Computed values

Q: What does r2SCAN give for VRbOF4 in P2_1/c?
A: The ΔHf is -3.07 eV per atom.

Task: estimate the r2SCAN result for Ru2Si3 in Pbcn.
Answer: energy separation between the two highest valence bands 0.41 eV